DFT results

DFT (r2SCAN) predicts that hexagonal ScTa₆Sn₆ (space group P6/mmm, No. 191) has an imaginary dielectric function ε2 (interband only) at 0.5 eV of 57, an imaginary dielectric function ε2 (interband only) at 0.75 eV of 54, an imaginary dielectric function ε2 (interband only) at 1 eV of 41, an imaginary dielectric function ε2 (interband only) at 1.25 eV of 31, an imaginary dielectric function ε2 (interband only) at 1.5 eV of 30 and an imaginary dielectric function ε2 (interband only) at 2 eV of 19.
DFT (r2SCAN) predicts that cubic Cs₂TeAt₆ (space group Fm-3m, No. 225) has a r²SCAN energy gap without spin-orbit interaction of 0.78 eV.
DFT-LDA gives Cr3AgSe8 (space group C2/m) a net magnetization of 0.28 μB/atom.
r2SCAN+rVV10 gives tetragonal In₂Sn₂Bi (space group I4/mmm, No. 139) a principal component of the electric field gradient at the indium site of -1.71 ×10²¹ V/m², a (Vxx − Vyy)/Vzz at the In site of 0.00, a magnitude of e²qQ/h at the In site of 31.8 MHz, a highest NQR transition frequency for In of 5.31 MHz, a principal component of the electric field gradient at the tin site of -3.58 ×10²¹ V/m² and a (Vxx − Vyy)/Vzz at the Sn site of 0.00.
r2SCAN+rVV10 and r2SCAN gives Mg3In2Se6 (space group R3) a ν of the strongest IR band of 201 cm^-1, an IIR of the strongest band of 426 km/mol, a combined IR intensity of all vibrational modes of 2557 km/mol and a highest polar LO phonon frequency of 341 cm^-1.
DFT (r2SCAN) gives Ag2BaGeCl6 (space group R3) a volumetric mass density of 3.811 g/cm^3, an average nearest-neighbor distance of 2.633 Å, an a-axis lattice constant of 7.175 Å, a lattice parameter c of 18.72 Å and a Ba-site bond length averaged over the 6 nearest neighbours of 3.097 Å.
DFT (r2SCAN) predicts that Ge (001) with a HfSi overlayer has an interfacial energy per unit area (γ_int) of 1.23 J/m2.
DFT (r2SCAN) predicts that monoclinic CuAlSi₂As₄ (space group Pc, No. 7) has a volumetric mass density of 4.40 g/cm^3, a ΔE vs. competing phases of 6 meV atom⁻¹ and a cohesion energy of 3.77 eV atom⁻¹.
DFT (r2SCAN) predicts that the (110) surface plane of triclinic Y₃CuO₆ (space group P-1, No. 2) (terminated by O over O and Y, from the bulk band edges) has a valence band maximum below the vacuum level of 5.98 eV.
r2SCAN+rVV10 predicts that As₂₉In₉Sb₁₀Se₅₂ glass (remark: a learned potential made the glass) has a gravimetric density of 4.909 g/cm^3, a Young's modulus (Y) of 20.485 GPa, an average coordination number of 2.813, a mean bond length ⟨d⟩ of 2.570 Å and a ΔEf of -0.163 eV atom⁻¹.
r2SCAN with spin–orbit coupling gives mobile holes (h⁺) in triclinic Ag₂W₂O₇ (space group P-1, No. 2) a maximum PF/τ at 300 K of 10 ×10¹⁰ W/(m K² s), a maximum PF/τ at 600 K of 12 ×10¹⁰ W/(m K² s) and a maximum PF/τ at 900 K of 13 ×10¹⁰ W/(m K² s).
r2SCAN+rVV10 predicts that monoclinic BaSbF (space group P2₁/m, No. 11) has a C44 of 15.0 GPa, a C55 of 22.5 GPa, a C66 of 26.1 GPa, a C15 of 4.4 GPa, a C25 of 2.0 GPa and a C35 of -4.3 GPa.
r2SCAN+U predicts that the Va_Ca⁰ defect in monoclinic CaV₂O₄ (space group P2₁/c, No. 14) (at the Ca-rich extreme) has a total magnetic moment change ΔM of 2 μB.
TASK predicts that rhombohedral MgCdZn₂S₄ (space group R3m, No. 160) has a theoretical band gap Eg of 3.27 eV.
DFT (r2SCAN) predicts that tetragonal NbV₃Pd₁₂ (space group P4/mmm, No. 123) has a per-atom electron population of the occupied Nb(4d) states of 4.0, a mean energy of the filled niobium 4d states measured from the Fermi level of -3.57 eV, a per-atom electron population of the occupied V(3d) states of 3.6, a mean energy of the filled vanadium 3d states measured from the Fermi level of -1.92 eV, a per-atom electron population of the occupied Pd(4d) states of 9.3 and a mean energy of the filled palladium 4d states measured from the Fermi level of -3.32 eV.
DFT (r2SCAN) predicts that triclinic MnPF (space group P-1, No. 2) has a C44 of 18.8 GPa, a C55 of 45.2 GPa, a C66 of 24.9 GPa, a C14 of -12.2 GPa, a C15 of -9.9 GPa and a C16 of -2.6 GPa.